r²SCAN+SOC gives holes in monazite-type CaSeO4 in P21/c (remark: The holes are so heavy that they may hop rather than move in bands, which the calculation assumes) a Seebeck coefficient α for a doping density of 1e+18/cm³ at 300 K of 764 μV/K, a Seebeck coefficient α for a doping density of 1e+19/cm³ at 300 K of 565 μV/K, a Seebeck coefficient α for a doping density of 1e+20/cm³ at 300 K of 368 μV/K and a Seebeck coefficient α for a doping density of 1e+21/cm³ at 300 K of 174 μV/K.